Calculated properties

Compound; Functional; Remark; Result
Cu6Sn5 with Ni on 4 of 12 Cu sites and Al on 1 of 10 Sn sites; r2SCAN meta-GGA; -; "relative volume of formation -7.55 %; heat of formation -0.152 eV/atom; energy relative to competing phases 0.011 eV/atom"
Cu₆Sn₅ with Pd substituted for 2 of the 12 Cu atoms and Sb for 2 of the 10 Sn atoms; r2SCAN meta-GGA; -; "relative volume of formation -7.13 %; heat of formation -0.123 eV/atom; energy relative to competing phases 0.0101 eV/atom"
Au₈Al₃ with Zn substituted for 3 of the 32 Au atoms and Bi for 5 of the 12 Al atoms; r2SCAN meta-GGA; it fails the test of stability; "relative volume of formation 0.247 %; heat of formation -0.138 eV/atom; energy relative to competing phases 0.063 eV/atom"
Ag₃Sn with Au substituted for 4 of the 18 Ag atoms and Pb for 1 of the 6 Sn atoms; r2SCAN meta-GGA; -; "relative volume of formation -4.78 %; heat of formation -0.0295 eV/atom; energy relative to competing phases 0.040 eV/atom"
FeGa3; r2SCAN meta-GGA; -; "relative volume of formation -10.4 %; heat of formation -39.76 kJ/mol; energy relative to competing phases -15.2 kJ/mol; elastic modulus 187 GPa; B 118 GPa; G 76 GPa"
Au2Bi with Al on 1 of 8 Bi sites; r2SCAN meta-GGA; it fails the test of stability; "relative volume of formation -8.11 %; heat of formation 0.0464 eV/atom; energy relative to competing phases 0.090 eV/atom"
NiSn with Pt substituted for 3 of the 10 Ni atoms and Zn for 5 of the 10 Sn atoms; r2SCAN meta-GGA; it fails the test of stability; "relative volume of formation -5.99 %; heat of formation -0.2550 eV/atom; energy relative to competing phases 0.1273 eV/atom"
Ag9In4 with Ni on 18 of 36 Ag sites and Al on 5 of 16 In sites; r2SCAN meta-GGA; it fails the test of stability; "relative volume of formation -7.94 %; heat of formation -0.129 eV/atom; energy relative to competing phases 0.10 eV/atom"
Ag3In with Fe on 2 of 15 Ag sites and Sn on 2 of 5 In sites; r2SCAN meta-GGA; it fails the test of stability; "relative volume of formation -5.72 %; heat of formation 0.0524 eV/atom; energy relative to competing phases 0.085 eV/atom"
Cu₁₀Sn₃ with 2 of 6 Sn atoms replaced by Al; r2SCAN meta-GGA; -; "relative volume of formation -6.41 %; heat of formation -0.0523 eV/atom; energy relative to competing phases 0.026 eV/atom"
Cu5Sn4 with Bi on 6 of 12 Sn sites; r2SCAN meta-GGA; it fails the test of stability; "relative volume of formation -9.23 %; heat of formation 0.0751 eV/atom; energy relative to competing phases 0.098 eV/atom"
PdAl with Au substituted for 4 of the 12 Pd atoms and Sb for 4 of the 12 Al atoms; r2SCAN meta-GGA; it fails the test of stability; "relative volume of formation -5.49 %; heat of formation -0.511 eV/atom; energy relative to competing phases 0.12 eV/atom"
pure Pd₃In₇; r2SCAN meta-GGA; -; "relative volume of formation -6.39 %; heat of formation -448 kJ/mol; energy relative to competing phases -42 kJ/mol; elastic modulus 122 GPa; B 87 GPa; G 48 GPa"
Cu10Sn3 with Au on 10 of 20 Cu sites and Zn on 3 of 6 Sn sites; r2SCAN meta-GGA; it fails the test of stability; "relative volume of formation -2.88 %; heat of formation -0.0730 eV/atom; energy relative to competing phases 0.046 eV/atom"
Ag₃Sn with Pt substituted for 4 of the 18 Ag atoms and Ga for 1 of the 6 Sn atoms; r2SCAN meta-GGA; it fails the test of stability; "relative volume of formation -6.20 %; heat of formation -0.134 eV/atom; energy relative to competing phases 0.11 eV/atom"
AgIn with 5 of 10 Ag atoms replaced by Zn; r2SCAN meta-GGA; it fails the test of stability; "relative volume of formation 0.767 %; heat of formation 0.0444 eV/atom; energy relative to competing phases 0.077 eV/atom"
Au₅Zn₈ with 3 of 16 Zn atoms replaced by Ga; r2SCAN meta-GGA; it fails the test of stability; "relative volume of formation -1.26 %; heat of formation -0.1575 eV/atom; energy relative to competing phases 0.0495 eV/atom"
pure PtPb; r2SCAN meta-GGA; -; "relative volume of formation -3.88 %; heat of formation -59.0 kJ/mol; energy relative to competing phases -30 kJ/mol; elastic modulus 92.3 GPa; B 107 GPa; G 34 GPa"
pure NiZn; r2SCAN meta-GGA; -; "relative volume of formation -7.31 %; heat of formation -49.0 kJ/mol; energy relative to competing phases -30 kJ/mol"